Simulation summary

| compound | space group | system | method | result |
|---|---|---|---|---|
| V3Co5 | Cmmm | - | DFT (r2SCAN) | nearest neighbours (V–Co) 2.36 Å; nearest neighbours (Co–Co) 2.43 Å |
| La3Se4/Si(001) Schottky contact | - | - | DFT (r2SCAN) | interface energy 0.95 J/m² |
| V9O17 | P-1 | - | DFT (r2SCAN) | net moment 0.42 μB per atom |
| Li2BeSiTe4 | I-4 | - | hybrid DFT (HSE06) | mean electron mass 0.59 electron masses |
| Sr2AgGa3 | Pmm2 | - | PET-OMAD-S (machine-learned potential) | bulk modulus 41 GPa |
| Rb2YF5 | Pnma | - | r²SCAN shifted to the HSE06 gap | refractive index at long wavelengths 1.47; electronic permittivity 2.15; refractive index at 589 nm 1.47; birefringence at long wavelengths 0.003; birefringence at 589 nm 0.003; Abbe number 100 |
| Bi3V3O11(0001) | R-3 | - | DFT (r2SCAN) | surface energy 0.66 J/m² |
| FeBAs2O6 | C2/c | at 300 K | r²SCAN+U+rVV10 | cubic forces at classical thermal displacements percent of harmonic 14; four phonon percent of heat carrying phonons scattering 10; tunnelling percent of conductivity 10 |
| RhCu5 | C2/m | - | DFT (r2SCAN) | resistivity times mean free path along worst axis 13.4 ×10⁻¹⁶ Ω m² |
| AgAuS2 | C2/m | - | vdW-DF3-opt1 | density of states within about 0.2 eV of the Fermi level 0.140 states/eV per atom |
| 1L-SbI3/1L-BiTeBr | - | - | HSE06 with r²SCAN's spin-orbit shift | computed upper sheet's gap 2.42 eV |
| FeCo2Pt5Ni2 | P4/mmm | Cu substituting for Co, 10% Cu | DFT (r2SCAN) | density of states within about 0.4 eV of the Fermi level 0.835 states/eV per atom; spin polarisation near the Fermi level -59.19 %; net spin moment of the cell 52.99 μB; largest spin moment on one atom 3.283 μB |